Within MACE-MPA-0 (machine-learned potential), InGa4AlSb6 [P3m1, No. 156] is found to have a conventional cell volume (12 atoms) of 369.5 Å³. Within HSEsol, Cd4Br3Cl5 [R3m, No. 160] is found to have a unit cell volume (hexagonal axes) of 994.3 Å³ and a number of formula units Z of 3. Within r²SCAN, LuPtGa [Pnma, No. 62] is found to have a volume of the conventional unit cell of 222.4 Å³ and a number of formula units Z of 4. SrH2S2 [P-3m1, No. 164] was studied in rev-vdW-DF2, where its unit cell volume equals 109.4 Å³ and its number of atoms in the cell equals 5.